Calculations on cubic PuCa₆O₈ (Fm3̄m, no. 225) with r2SCAN yield a density-of-states mass of conduction electrons of 4.2 mₑ, an effective conduction band density of states (300 K) of 2.1e+20 per cm³, an energy offset of the next same-spin conduction band of 0.15 eV, an opposite-spin CB edge relative to the overall CB minimum of 1.02 eV, an effective hole mass for density of states calculations of 14 mₑ and a hole effective density of states (Nv) at room temperature of 1.3e+21 per cm³. Calculations on trigonal VYRbBr₆ (P3̄1c, no. 163) with r2SCAN+U+rVV10 yield a density-of-states mass of conduction electrons of 9.7 mₑ, an effective conduction band density of states (300 K) of 7.6e+20 per cm³, an energy offset of the next same-spin conduction band of 0.00 eV, an opposite-spin CB edge relative to the overall CB minimum of 0.08 eV, a hole eff. mass of 48 mₑ and an effective hole mass for density of states calculations of 17 mₑ. Calculations on 2H-silver cobalt oxide with r2SCAN+U yield a density-of-states mass of conduction electrons of 2.3 mₑ, an effective conduction band density of states (300 K) of 9e+19 per cm³, an energy separation to the next conduction band of 0.72 eV, a hole eff. mass of 3.5 mₑ, an effective hole mass for density of states calculations of 17 mₑ and a hole effective density of states (Nv) at room temperature of 1.8e+21 per cm³. With r2SCAN+U+rVV10, we obtain for triclinic FeCO₅ (P1, no. 1) a density-of-states mass of conduction electrons of 15 mₑ, an effective conduction band density of states (300 K) of 1.4e+21 per cm³, an energy offset of the next same-spin conduction band of 0.41 eV, a hole eff. mass of 12 mₑ, an effective hole mass for density of states calculations of 16 mₑ and a hole effective density of states (Nv) at room temperature of 1.6e+21 per cm³. With r2SCAN+rVV10, we obtain for orthorhombic strontium selenogallate (SrGa₂Se₄) (Cccm, no. 66) a density-of-states mass of conduction electrons of 0.36 mₑ, an effective conduction band density of states (300 K) of 5.5e+18 per cm³, an energy separation to the next conduction band of 0.97 eV, a hole eff. mass of 0.79 mₑ, an effective hole mass for density of states calculations of 1.9 mₑ and a hole effective density of states (Nv) at room temperature of 6.5e+19 per cm³. With r2SCAN+U, we obtain for Mg5VO6 (C2/m) a density-of-states mass of conduction electrons of 0.37 mₑ, an effective conduction band density of states (300 K) of 5.7e+18 per cm³, an energy offset of the next same-spin conduction band of 1.40 eV, a hole eff. mass of 13 mₑ, an effective hole mass for density of states calculations of 11 mₑ and a hole effective density of states (Nv) at room temperature of 9.4e+20 per cm³. Calculations on Na2UNp2Se6 (C2/m) with r2SCAN+rVV10 yield a density-of-states mass of conduction electrons of 2.3 mₑ, an effective conduction band density of states (300 K) of 8.8e+19 per cm³, an energy offset of the next same-spin conduction band of 0.29 eV, an opposite-spin CB edge relative to the overall CB minimum of 1.12 eV, a hole eff. mass of 1.0 mₑ and an effective hole mass for density of states calculations of 1.1 mₑ. Calculations on monoclinic Co₃VP₄O₁₆ (Pm, no. 6) with r2SCAN+U yield a density-of-states mass of conduction electrons of 7.7 mₑ, an effective conduction band density of states (300 K) of 5.3e+20 per cm³, an energy offset of the next same-spin conduction band of 0.11 eV, an opposite-spin CB edge relative to the overall CB minimum of 0.03 eV, a hole eff. mass of 13 mₑ and an effective hole mass for density of states calculations of 8.5 mₑ. Calculations on monoclinic Nb₂SnMg₂O₈ (C2/c, no. 15) with r2SCAN yield a density-of-states mass of conduction electrons of 23 mₑ, an effective conduction band density of states (300 K) of 2.8e+21 per cm³, an energy separation to the next conduction band of 0.00 eV, a hole eff. mass of 5.3 mₑ, an effective hole mass for density of states calculations of 6.3 mₑ and a hole effective density of states (Nv) at room temperature of 4e+20 per cm³. With r2SCAN, we obtain for rhombohedral Rb₂SrSe₂O₈ (R3̄m, no. 166) a density-of-states mass of conduction electrons of 0.52 mₑ, an effective conduction band density of states (300 K) of 9.5e+18 per cm³, an energy separation to the next conduction band of 0.84 eV, a hole eff. mass of 8.8 mₑ, an effective hole mass for density of states calculations of 9.4 mₑ and a hole effective density of states (Nv) at room temperature of 7.2e+20 per cm³. Calculations on tetragonal ZrAg₂CaF₈ (I4̄, no. 82) with r2SCAN yield a density-of-states mass of conduction electrons of 0.65 mₑ, an effective conduction band density of states (300 K) of 1.3e+19 per cm³, an energy separation to the next conduction band of 1.23 eV, a hole eff. mass of 8.4 mₑ, an effective hole mass for density of states calculations of 8.7 mₑ and a hole effective density of states (Nv) at room temperature of 6.5e+20 per cm³. With r2SCAN+rVV10, we obtain for trigonal Ga₂AgRbBr₈ (P3̄, no. 147) a density-of-states mass of conduction electrons of 0.36 mₑ, an effective conduction band density of states (300 K) of 5.5e+18 per cm³, an energy separation to the next conduction band of 0.83 eV, a hole eff. mass of 3.9 mₑ, an effective hole mass for density of states calculations of 7.7 mₑ and a hole effective density of states (Nv) at room temperature of 5.3e+20 per cm³.